Hf1 Ni2 Si1 [Pmma] was studied in SevenNet-l3i5 (machine-learned potential), where its conventional cell volume equals 108.1 Å³ and its number of atoms in the cell equals 8.
Ba2 La1 O6 Ru1 [R-3] was studied in HSE06, where its conventional cell volume (hexagonal axes) equals 465.4 Å³, its number of atoms in the cell equals 30 and its volume per atom equals 15.51 Å³.
Within HSE06, Hf2 O11 Sr2 Ta2 [P2_1/m] is found to have a conventional cell volume of 429.8 Å³, a number of formula units Z of 2 and a volume per atom of 12.64 Å³.
Within r2SCAN, Ga3 Mg6 Sr2 [P-62m] is found to have a conventional cell volume (Z = 1) of 284.1 Å³ and a volume per atom of 25.83 Å³.
Within rev-vdW-DF2, PoTeSe [Cmc21] is found to have a conventional cell volume of 433.1 Å³ and a number of atoms in the cell of 12.
Al1 Fe1 Ga1 [I4mm] was studied in PBEsol, where its conventional cell volume (6 atoms) equals 74.91 Å³.
Within r2SCAN, O4 Sc1 V1 [P-1] is found to have a conventional cell volume of 509.4 Å³, a number of formula units Z of 6 and a volume per atom of 14.15 Å³.
Within PBE, CuSe [P63mc] is found to have a conventional cell volume of 83.84 Å³ and a number of formula units Z of 2.
Cl8 Cu2 Na5 [Immm] was studied in r2SCAN+rVV10, where its conventional cell volume (Z = 2) equals 651.0 Å³.
Within r2SCAN, Co3 Rh5 [P6_3/mmc] is found to have a conventional cell volume (16 atoms) of 204.6 Å³ and a volume per atom of 12.79 Å³.
Al1 Na1 Po1 Te1 [I2_12_12_1] was studied in HSEsol, where its conventional cell volume equals 546.9 Å³ and its number of atoms in the cell equals 16.
Within rev-vdW-DF2, Ga1 In3 Se3 Te1 [Cm] is found to have a conventional cell volume of 480.0 Å³ and a number of formula units Z of 2.
wakefieldite (YVO4) was studied in r2SCAN, where its conventional cell volume equals 320.1 Å³ and its number of atoms in the cell equals 24.
Within HSE06, Mg3 O4 Zn1 [Cm] is found to have a conventional cell volume of 189.3 Å³, a number of formula units Z of 2 and a volume per atom of 11.83 Å³.
Ba4 Mo2 O12 Re1 [R-3m] was studied in r2SCAN, where its conventional cell volume (hexagonal axes) equals 791.2 Å³ and its number of formula units Z equals 3.
Al2 B1 In3 P6 [P3m1] was studied in PBEsol, where its conventional cell volume equals 256.5 Å³ and its number of formula units Z equals 1.
Within MACE-MPA-0 (machine-learned potential), TiV5 [Cmmm] is found to have a conventional cell volume of 166.5 Å³ and a number of atoms in the cell of 12.
Within PBEsol, Al2 O6 Ti1 Y1 [I-42m] is found to have a conventional cell volume of 190.1 Å³, a number of atoms in the cell of 20 and a volume per atom of 9.507 Å³.
Ag2 C1 Mg2 O1 [R3m] was studied in PBEsol, where its conventional cell volume (hexagonal axes) equals 251.5 Å³ and its number of atoms in the cell equals 18.
Within PET-OMat-S (machine-learned potential), Ge2 Pb3 S5 [R-3m] is found to have a conventional cell volume (hexagonal axes, Z = 3) of 723.8 Å³ and a volume per atom of 24.13 Å³.
Within CHGNet 0.3.0 (machine-learned potential), Ba2RuTaO6 [Fm-3m] is found to have a conventional cell volume of 554.4 Å³ and a number of atoms in the cell of 40.
Within SevenNet-0 (machine-learned potential), RbKZn2P2 [P-3m1] is found to have a conventional cell volume of 155.2 Å³, a number of formula units Z of 1 and a volume per atom of 25.86 Å³.
Ga1 Rh1 Sc1 [P-6m2] was studied in LAK, where its conventional cell volume equals 52.35 Å³ and its number of formula units Z equals 1.
Within vdW-DF-C09, SbAlPAs [R3m] is found to have a conventional cell volume (hexagonal axes, 12 atoms) of 286.6 Å³.